Simulation summary

Crystal & Symmetry & Method & Remark & Bulk modulus B [GPa] & observed \\
\hline
V3NbO10 & P-4m2 & r²SCAN+rVV10 & - & 46 & - \\
MoFeO4Cl & P4/nmm & r²SCAN+U+rVV10 & - & 34 & - \\
TiSrO3 & Imma & r2SCAN meta-GGA & - & 187 & TiSrO3 (Pm-3m): bulk modulus 176 GPa (298 K, isothermal) \\
CuYP2 & P4/nmm & r2SCAN meta-GGA & In frozen waves, with the same functional and other k-points, the mode nearest to the one at 170i cm⁻¹ lies at 191i, so that frequency is doubtful & 111 & - \\